Simulation summary

1. C6O3N6 [P63/m]: r2SCAN+rVV10 electron effective mass in the ab plane 2.6 m0, electron effective mass along [001] 5.3 m0
2. BaSn(AsO4)2 [C2/m]: DFT (r2SCAN) electron effective mass along b 0.39 m0, m_e* at 2° from a 0.52 m0, effective electron mass at 2° to the ab-plane normal 0.58 m0